BeCd₃ZnTe₅ (space group R3m)
functional: PET-OMat-S (machine-learned potential)
conventional cell volume (hexagonal axes, 30 atoms): 964.2 Å³

YbZr₃Ag₂ (space group P4/mmm)
functional: PBE
cell volume V (6 atoms): 134.8 Å³